Task: estimate the r2SCAN+rVV10 result for TlScMo2O8 (P-3m1, No. 164).
Answer: conventional cell volume (12 atoms) 211.7 Å³

Q: What does PBE+U give for glaserite-type K3ScV2O8?
A: The conventional cell volume is 224.8 Å³, the number of atoms in the cell is 14 and the volume per atom is 16.06 Å³.

Q: What does PET-OMAD-S (machine-learned potential) give for Zr4CAs4 (I4/mmm, No. 139)?
A: The conventional cell volume is 462.4 Å³ and the number of formula units Z is 2.

Q: What does r2SCAN give for Hf6WO6N6 (R-3, No. 148)?
A: The conventional cell volume (hexagonal axes) is 664.1 Å³, the number of atoms in the cell is 57 and the volume per atom is 11.65 Å³.

Task: estimate the r2SCAN+rVV10 result for KHg2AlBr4 (P1, No. 1).
Answer: conventional cell volume 269.0 Å³ and number of atoms in the cell 8

Task: estimate the r2SCAN result for Ni2Pt2Cu3 (C2/m, No. 12).
Answer: conventional cell volume 174.2 Å³, number of formula units Z 2 and volume per atom 12.44 Å³

Q: What does PBEsol give for K2CdZnAs2 (P-6m2)?
A: The conventional cell volume is 166.6 Å³ and the number of formula units Z is 1.

Task: estimate the PBE result for half-Heusler MnPtSn (F-43m, No. 216).
Answer: conventional cell volume 240.2 Å³ and number of formula units Z 4

Task: estimate the PBE result for VNiSb (F-43m).
Answer: conventional cell volume 204.8 Å³ and number of formula units Z 4

Task: estimate the r2SCAN result for Mn5Ni8Sn3 (R-3m, No. 166).
Answer: conventional cell volume (hexagonal axes) 641.3 Å³ and number of atoms in the cell 48

Task: estimate the r2SCAN+rVV10 result for La4SiPTe2 (P2/m, No. 10).
Answer: conventional cell volume (8 atoms) 251.4 Å³ and volume per atom 31.43 Å³

Q: What does PET-OMat-S (machine-learned potential) give for Sr2IrRhN2 (Pmmm, No. 47)?
A: The conventional cell volume is 113.0 Å³ and the number of atoms in the cell is 6.

Task: estimate the r2SCAN+D3(BJ)-ATM result for Al4GeHfO10 (Amm2, No. 38).
Answer: conventional cell volume (32 atoms) 332.4 Å³

Task: estimate the PET-OMat-S (machine-learned potential) result for Co3PdSi4 (R3, No. 146).
Answer: conventional cell volume (hexagonal axes) 280.5 Å³ and number of atoms in the cell 24

Task: estimate the r2SCAN result for Ir7VN16 (P1, No. 1).
Answer: conventional cell volume (24 atoms) 219.1 Å³

Q: What does r2SCAN+rVV10 give for CsHg4Cl5 (Immm)?
A: The conventional cell volume (20 atoms) is 624.8 Å³.

Q: What does HSE06 give for Zn2SnSiN4 (Pc)?
A: The conventional cell volume is 188.6 Å³, the number of formula units Z is 2 and the volume per atom is 11.79 Å³.

Q: What does revTPSS give for Ba3ThSe7 (Imm2, No. 44)?
A: The conventional cell volume (22 atoms) is 696.3 Å³ and the volume per atom is 31.65 Å³.

Task: estimate the r2SCAN result for La3InGe (Fmmm, No. 69).
Answer: conventional cell volume (40 atoms) 1200 Å³

Q: What does r2SCAN give for HfTi3Si8 (Amm2)?
A: The conventional cell volume is 353.4 Å³ and the number of formula units Z is 2.

Task: estimate the PBE result for GaAl2PAs2 (I-4m2, No. 119).
Answer: conventional cell volume 271.9 Å³ and number of atoms in the cell 12

Q: What does r2SCAN give for Cr2TaWO8 (Imm2, No. 44)?
A: The conventional cell volume is 258.2 Å³, the number of atoms in the cell is 24 and the volume per atom is 10.76 Å³.

Task: estimate the SevenNet-l3i5 (machine-learned potential) result for In4Sb3As (P3m1, No. 156).
Answer: conventional cell volume 278.0 Å³ and number of atoms in the cell 8

Q: What does PBEsol give for Ga6N5P (P3m1, No. 156)?
A: The conventional cell volume is 151.2 Å³ and the number of formula units Z is 1.